Simulation summary

orthorhombic CsKSnClF$_3$ (Pnma)
functional: r2SCAN+rVV10
energy above competing phases: 35 meV/atom